BaZn (Cmcm) by r²SCAN → nearest neighbours (Zn–Zn) 2.49 Å, nearest neighbours (Ba–Zn) 3.45 Å